Calculated properties

LDA run on L12 PtNi3 (Pm-3m), no spin (remark: doubtful: it includes the strain energy of another functional's geometry) finished: energy relative to the ferromagnetic start = 13.35 meV per Ni atom